Simulation summary

[r2SCAN meta-GGA] tetragonal SmMnSi [P4/nmm]: interband part of Im ε(ω) at a photon energy of 0.5 eV = 27, interband part of Im ε(ω) at a photon energy of 0.75 eV = 26, interband part of Im ε(ω) at a photon energy of 1 eV = 25, interband part of Im ε(ω) at a photon energy of 1.25 eV = 23, interband part of Im ε(ω) at a photon energy of 1.5 eV = 22, interband part of Im ε(ω) at a photon energy of 2 eV = 21
[r2SCAN meta-GGA] monoclinic La2RhAgZn [P21/m]: interband part of Im ε(ω) at a photon energy of 3 eV = 13, interband part of Im ε(ω) at a photon energy of 5 eV = 5.7
[r2SCAN meta-GGA] LaAuSi3 [P2/m]: interband part of Im ε(ω) at a photon energy of 3 eV = 18, interband part of Im ε(ω) at a photon energy of 5 eV = 9.0
[r2SCAN meta-GGA] orthorhombic UVC2 [Pnma]: interband part of Im ε(ω) at a photon energy of 3 eV = 18, interband part of Im ε(ω) at a photon energy of 5 eV = 10
[r2SCAN meta-GGA] milotaite (PdSbSe): interband part of Im ε(ω) at a photon energy of 3 eV = 20, interband part of Im ε(ω) at a photon energy of 5 eV = 6.3
[r2SCAN+rVV10] orthorhombic AgSb2Te3 [Immm]: interband part of Im ε(ω) at a photon energy of 0.5 eV = 39, interband part of Im ε(ω) at a photon energy of 0.75 eV = 29, interband part of Im ε(ω) at a photon energy of 1 eV = 46, interband part of Im ε(ω) at a photon energy of 1.25 eV = 61, interband part of Im ε(ω) at a photon energy of 1.5 eV = 51, interband part of Im ε(ω) at a photon energy of 2 eV = 33
[r2SCAN meta-GGA] tetragonal Pt6CdSn [P4/mmm]: interband part of Im ε(ω) at a photon energy of 0.5 eV = 34, interband part of Im ε(ω) at a photon energy of 0.75 eV = 41, interband part of Im ε(ω) at a photon energy of 1 eV = 35, interband part of Im ε(ω) at a photon energy of 1.25 eV = 24, interband part of Im ε(ω) at a photon energy of 1.5 eV = 35, interband part of Im ε(ω) at a photon energy of 2 eV = 38
[r2SCAN meta-GGA] Sr5Pd2Ag [I4/mcm]: interband part of Im ε(ω) at a photon energy of 0.5 eV = 55, interband part of Im ε(ω) at a photon energy of 0.75 eV = 35, interband part of Im ε(ω) at a photon energy of 1 eV = 26, interband part of Im ε(ω) at a photon energy of 1.25 eV = 18, interband part of Im ε(ω) at a photon energy of 1.5 eV = 17, interband part of Im ε(ω) at a photon energy of 2 eV = 11
[r2SCAN meta-GGA] Ni2InAs [Pbcm]: interband part of Im ε(ω) at a photon energy of 3 eV = 12, interband part of Im ε(ω) at a photon energy of 5 eV = 8.2
[r2SCAN+rVV10] orthorhombic La3ZrAs4 [Cmmm]: interband part of Im ε(ω) at a photon energy of 3 eV = 10, interband part of Im ε(ω) at a photon energy of 5 eV = 8.8
[r2SCAN meta-GGA] orthorhombic ScPdGa2 [Pnma]: interband part of Im ε(ω) at a photon energy of 3 eV = 14, interband part of Im ε(ω) at a photon energy of 5 eV = 8.9
[r2SCAN meta-GGA] Y2Zn2In3 [Cmcm]: interband part of Im ε(ω) at a photon energy of 3 eV = 16, interband part of Im ε(ω) at a photon energy of 5 eV = 7.0
[r2SCAN meta-GGA] rhombohedral V2GaC [R3m]: interband part of Im ε(ω) at a photon energy of 3 eV = 17, interband part of Im ε(ω) at a photon energy of 5 eV = 16
[r2SCAN meta-GGA] monoclinic HfPd2Au4 [C2/m]: interband part of Im ε(ω) at a photon energy of 0.5 eV = 40, interband part of Im ε(ω) at a photon energy of 0.75 eV = 43, interband part of Im ε(ω) at a photon energy of 1 eV = 38, interband part of Im ε(ω) at a photon energy of 1.25 eV = 35, interband part of Im ε(ω) at a photon energy of 1.5 eV = 32, interband part of Im ε(ω) at a photon energy of 2 eV = 26
[r2SCAN meta-GGA] hexagonal Zr2Fe3Co [P63/mmc]: interband part of Im ε(ω) at a photon energy of 3 eV = 17, interband part of Im ε(ω) at a photon energy of 5 eV = 9.5
[r2SCAN meta-GGA] BaAu2GaGe [I-4m2]: interband part of Im ε(ω) at a photon energy of 0.5 eV = 57, interband part of Im ε(ω) at a photon energy of 0.75 eV = 42, interband part of Im ε(ω) at a photon energy of 1 eV = 32, interband part of Im ε(ω) at a photon energy of 1.25 eV = 28, interband part of Im ε(ω) at a photon energy of 1.5 eV = 21, interband part of Im ε(ω) at a photon energy of 2 eV = 13
[r2SCAN meta-GGA] monoclinic Nb2Se3 [P21/m]: interband part of Im ε(ω) at a photon energy of 3 eV = 11, interband part of Im ε(ω) at a photon energy of 5 eV = 12
[r2SCAN meta-GGA] Zr8Cu3Zn [P4/mmm]: interband part of Im ε(ω) at a photon energy of 3 eV = 13, interband part of Im ε(ω) at a photon energy of 5 eV = 9.4
[r2SCAN meta-GGA] tetragonal Ta2Nb5Ga [I4/mmm]: interband part of Im ε(ω) at a photon energy of 3 eV = 16, interband part of Im ε(ω) at a photon energy of 5 eV = 16
[r2SCAN meta-GGA] rhombohedral ordered W0.75Mo0.25 [R-3m]: interband part of Im ε(ω) at a photon energy of 0.5 eV = 16, interband part of Im ε(ω) at a photon energy of 0.75 eV = 27, interband part of Im ε(ω) at a photon energy of 1 eV = 19, interband part of Im ε(ω) at a photon energy of 1.25 eV = 17, interband part of Im ε(ω) at a photon energy of 1.5 eV = 19, interband part of Im ε(ω) at a photon energy of 2 eV = 27
[r2SCAN meta-GGA] hexagonal Y5Ni3 [P63/mcm]: interband part of Im ε(ω) at a photon energy of 3 eV = 12, interband part of Im ε(ω) at a photon energy of 5 eV = 4.6
[r2SCAN meta-GGA] rhombohedral Ni3AuP8 [R-3]: interband part of Im ε(ω) at a photon energy of 0.5 eV = 4.0, interband part of Im ε(ω) at a photon energy of 0.75 eV = 1.4, interband part of Im ε(ω) at a photon energy of 1 eV = 10, interband part of Im ε(ω) at a photon energy of 1.25 eV = 18, interband part of Im ε(ω) at a photon energy of 1.5 eV = 24, interband part of Im ε(ω) at a photon energy of 2 eV = 25
[r2SCAN meta-GGA] orthorhombic YRhC2 [Amm2]: interband part of Im ε(ω) at a photon energy of 3 eV = 10, interband part of Im ε(ω) at a photon energy of 5 eV = 7.4
[r2SCAN meta-GGA] Pt8Sn [I4/mmm]: interband part of Im ε(ω) at a photon energy of 0.5 eV = 103, interband part of Im ε(ω) at a photon energy of 0.75 eV = 62, interband part of Im ε(ω) at a photon energy of 1 eV = 44, interband part of Im ε(ω) at a photon energy of 1.25 eV = 30, interband part of Im ε(ω) at a photon energy of 1.5 eV = 26, interband part of Im ε(ω) at a photon energy of 2 eV = 21
[r2SCAN+rVV10] orthorhombic Hg2InBr [Cmcm]: interband part of Im ε(ω) at a photon energy of 3 eV = 17, interband part of Im ε(ω) at a photon energy of 5 eV = 4.3
[r2SCAN meta-GGA] hexagonal LaPtAl [P-62m]: interband part of Im ε(ω) at a photon energy of 0.5 eV = 67, interband part of Im ε(ω) at a photon energy of 0.75 eV = 42, interband part of Im ε(ω) at a photon energy of 1 eV = 31, interband part of Im ε(ω) at a photon energy of 1.25 eV = 25, interband part of Im ε(ω) at a photon energy of 1.5 eV = 24, interband part of Im ε(ω) at a photon energy of 2 eV = 16
[r2SCAN meta-GGA] Sr2Rh2Cu3 [C2/m]: interband part of Im ε(ω) at a photon energy of 0.5 eV = 39, interband part of Im ε(ω) at a photon energy of 0.75 eV = 34, interband part of Im ε(ω) at a photon energy of 1 eV = 33, interband part of Im ε(ω) at a photon energy of 1.25 eV = 29, interband part of Im ε(ω) at a photon energy of 1.5 eV = 22, interband part of Im ε(ω) at a photon energy of 2 eV = 14
[r2SCAN meta-GGA] trigonal Ti8In4BN3 [P-3m1]: interband part of Im ε(ω) at a photon energy of 0.5 eV = 44, interband part of Im ε(ω) at a photon energy of 0.75 eV = 34, interband part of Im ε(ω) at a photon energy of 1 eV = 29, interband part of Im ε(ω) at a photon energy of 1.25 eV = 28, interband part of Im ε(ω) at a photon energy of 1.5 eV = 26, interband part of Im ε(ω) at a photon energy of 2 eV = 20
[r2SCAN meta-GGA] ScTiZn2 [P4/mmm]: interband part of Im ε(ω) at a photon energy of 3 eV = 12, interband part of Im ε(ω) at a photon energy of 5 eV = 6.4
[r2SCAN meta-GGA] rhombohedral Li2BaMg2Si2 [R-3m]: interband part of Im ε(ω) at a photon energy of 0.5 eV = 0.46, interband part of Im ε(ω) at a photon energy of 0.75 eV = 0.35, interband part of Im ε(ω) at a photon energy of 1 eV = 3.2, interband part of Im ε(ω) at a photon energy of 1.25 eV = 12, interband part of Im ε(ω) at a photon energy of 1.5 eV = 14, interband part of Im ε(ω) at a photon energy of 2 eV = 15
[r2SCAN meta-GGA] monoclinic PdPt5Zn6 [P2/m]: interband part of Im ε(ω) at a photon energy of 3 eV = 10, interband part of Im ε(ω) at a photon energy of 5 eV = 6.7
[r2SCAN meta-GGA] monoclinic ZnIn4Ga5 [C2]: interband part of Im ε(ω) at a photon energy of 3 eV = 7.1, interband part of Im ε(ω) at a photon energy of 5 eV = 1.8